Crystal & Symmetry & Functional & Result \\
\hline
Y2ZnGa2 & C2/m & DFT-r2SCAN & logarithmic derivative of the magnetic moment with respect to volume 0.13; K 77.1 GPa \\
NbCr$_2$Si$_6$ & #21 & DFT-r2SCAN & logarithmic derivative of the magnetic moment with respect to volume 6.10; K 184 GPa \\
A15 V3Au & Pm-3n & DFT-r2SCAN & logarithmic derivative of the magnetic moment with respect to volume 3.14 \\
ScHfCoNi & #216 & DFT-r2SCAN & logarithmic derivative of the magnetic moment with respect to volume 1.82; K 129 GPa \\
Sr$_2$NiTaO$_6$ & #87 & r2SCAN+U & logarithmic derivative of the magnetic moment with respect to volume 2.35; K 160 GPa \\
Nb$_2$Cu$_3$Al & #194 & DFT-r2SCAN & logarithmic derivative of the magnetic moment with respect to volume 0.20; K 174 GPa \\
Hf$_2$FeZn & #123 & DFT-r2SCAN & logarithmic derivative of the magnetic moment with respect to volume 2.22; K 127 GPa \\
YCo$_4$B & #191 & DFT-r2SCAN & logarithmic derivative of the magnetic moment with respect to volume 1.33; K 164 GPa \\
Sc$_2$Co$_3$Ru & #194 & DFT-r2SCAN & logarithmic derivative of the magnetic moment with respect to volume 1.23 \\
Ti$_5$Ta$_2$Al$_2$ & #12 & DFT-r2SCAN & logarithmic derivative of the magnetic moment with respect to volume 3.88; K 129 GPa \\
Ba$_4$AsSe$_3$ & #221 & r2SCAN+rVV10 & logarithmic derivative of the magnetic moment with respect to volume 0.03; K 38.8 GPa \\
CrFeB$_2$ & #38 & DFT-r2SCAN & logarithmic derivative of the magnetic moment with respect to volume 1.04; K 282 GPa \\
Mn2Pd6Pt & C2/m & DFT-r2SCAN & logarithmic derivative of the magnetic moment with respect to volume 0.33; K 170 GPa \\
Ca$_2$MnPd$_4$Ge$_3$ & #115 & DFT-r2SCAN & logarithmic derivative of the magnetic moment with respect to volume 0.31; K 95.5 GPa \\
Sc$_8$Ni$_2$Ag & #12 & DFT-r2SCAN & logarithmic derivative of the magnetic moment with respect to volume 0.81; K 67.8 GPa \\
SrYBi & I4/mmm & r2SCAN+rVV10 & logarithmic derivative of the magnetic moment with respect to volume -0.33; K 38.8 GPa \\